Simulation summary

r2SCAN gives LaYSi3 (Cmcm, No. 63) an ε_1 at 633 nm of -3.3 and a dielectric loss factor ε″ at 633 nm wavelength of 17.
r2SCAN+U predicts that MgNiP2O7 (P-1, No. 2) has a bulk modulus B of 120 GPa.